[DFT (r2SCAN)] beta-FeB [Pnma] (remark: doubtful): unit cell volume = 65.32 Å³, number of formula units Z = 4
[PET-MAD-S 1.6 (machine-learned potential)] Mg₂Cu₃Sb [#164]: cell volume (6 atoms) = 95.64 Å³
[PET-OMAD-S (machine-learned potential)] MgSe2 [Pnnm]: unit cell volume (6 atoms) = 136.2 Å³
[PET-OMat-S (machine-learned potential)] Sc₂IrRuCo₄C₂ [#139]: volume of the conventional unit cell (Z = 2) = 240.7 Å³
[DFT-PBE] B2 ScMg: volume of the unit cell = 46.56 Å³, number of atoms in the cell = 2
[r2SCAN+U] LaCoInO5 [Pnma]: conventional cell volume (Z = 4) = 432.0 Å³, volume per atom = 13.50 Å³
[DFT-PBEsol] ordered Mg₂RhSn₀.₅Ge₀.₅ [#187]: conventional cell volume = 144.8 Å³, number of atoms in the cell = 8, volume per atom = 18.10 Å³
[r2SCAN-L] TiRh [P4/mmm]: unit cell volume (2 atoms) = 29.83 Å³
[DFT (r2SCAN)] ordered Hf₀.₂Zr₀.₈Ru [#123]: volume of the conventional unit cell (10 atoms) = 172.1 Å³
[hybrid DFT (HSE06)] Zn₂SiSe₄ [#121]: conventional cell volume = 341.0 Å³, number of atoms in the cell = 14, volume per atom = 24.36 Å³
[hybrid DFT (HSE06)] Ni₃Si [#194]: cell volume = 83.14 Å³, number of formula units Z = 2
[r2SCAN+U] MgMnZr2O5N [P31m]: cell volume V (Z = 3) = 345.6 Å³
[DFT (r2SCAN)] Heusler TiRu2Al [Fm-3m]: volume of the unit cell = 222.3 Å³, number of formula units Z = 4, volume per atom = 13.89 Å³
[BLYP] zinc-blende SiGe [F-43m]: conventional cell volume = 185.9 Å³, number of formula units Z = 4
[MACE-MPA-0 (machine-learned potential)] SrPd₂Al [#59]: unit-cell volume = 182.1 Å³, number of atoms in the cell = 8
[hybrid DFT (HSE06)] BaSr₂CaMg₄Co₄Sn₈ [#139]: conventional cell volume = 954.0 Å³, number of formula units Z = 2